Simulation summary

compound	symmetry	method	result
Ag₄ZnP₁₂	P2₁/c	DFT-r2SCAN	unit cell volume 639.9 Å³; number of atoms in the cell 34; volume per atom 18.82 Å³
HfZr2O6	I41/amd	DFT-r2SCAN	unit cell volume (36 atoms) 512.6 Å³; volume per atom 14.24 Å³
ordered Ta₀.₅Nb₀.₅PO₅	P4mm	DFT-PBEsol	unit cell volume 167.4 Å³; number of atoms in the cell 14
La₅AgS₈	I4̄	DFT-r2SCAN	unit cell volume 664.3 Å³; number of atoms in the cell 28
YIn2N3	Immm	PET-OMAD-S (machine-learned potential)	unit cell volume (12 atoms) 158.0 Å³
fluorite-type PtSn₂	-	WC	unit cell volume (Z = 4) 274.9 Å³
elemental silicon-III	-	EDIP (force field)	unit cell volume 299.3 Å³; number of atoms in the cell 16
In₂TeMoO₈	Cmmm	r²SCAN+SOC	unit cell volume (24 atoms) 295.2 Å³